{"formula": "K5AuO2I2", "sg": "Pbam", "xc": "r2SCAN+rVV10 shifted to the HSE06 gap", "long-wavelength refractive index": 1.82, "high-frequency dielectric constant ε_∞": 3.33, "n(589 nm)": 1.87, "static electronic birefringence": 0.042, "birefringence at 589 nm": 0.050, "Abbe number": 25}
{"formula": "Sc6SnGe2Se3", "sg": "C2/m", "xc": "r2SCAN meta-GGA", "D(E_F) with spin-orbit interaction [per eV per atom]": 0.21}
{"formula": "CrTi3Se8", "sg": "R-3m", "xc": "r2SCAN+rVV10", "net magnetic moment μ [μ_B/atom]": 0.00}
{"formula": "HfCoIn", "sg": "P-62m", "xc": "r2SCAN meta-GGA", "number of electrons in occupied 5d states per Hf atom": 3.1, "centre of gravity of the occupied Hf 5d states with respect to the Fermi energy [eV]": -2.10, "number of electrons in occupied 3d states per Co atom": 7.9, "centre of gravity of the occupied Co 3d states with respect to the Fermi energy [eV]": -1.75, "number of electrons in occupied 5s states per In atom": 1.1, "centre of gravity of the occupied In 5s states with respect to the Fermi energy [eV]": -6.34}
{"formula": "ordered Mg0.5Hg0.5S", "sg": "Pmc21", "xc": "r2SCAN meta-GGA", "first moment of the normalized magnesium partial phonon density of states [cm-1]": 254, "first moment of the normalized mercury partial phonon density of states [cm-1]": 57, "first moment of the normalized sulfur partial phonon density of states [cm-1]": 237}
{"formula": "YNi2As2", "sg": "P4/nmm", "xc": "r2SCAN meta-GGA", "centre of gravity of the occupied As 4p states with respect to the Fermi energy [eV]": -4.62}
{"formula": "Sn2BiSbS5", "sg": "Cmc21", "case": "with the lattice vectors of Sn2BiSbSe5", "xc": "MGGAC", "computed smallest valence-to-conduction band gap at the same k-point [eV]": 0.832}
{"formula": "La2YIn9", "sg": "P4/mmm", "xc": "r2SCAN meta-GGA", "Drude plasma frequency [eV]": 5.17, "r.m.s. Fermi speed [×10⁵ m/s]": 7.31, "product of electrical resistivity ρ and carrier mean free path λ [×10⁻¹⁶ Ω m²]": 14.6, "min. plasma freq. [eV]": 5.14, "Drude plasma energy (maximum over directions) [eV]": 5.24, "figure of merit ρλ along the optimal transport axis [×10⁻¹⁶ Ω m²]": 14.6}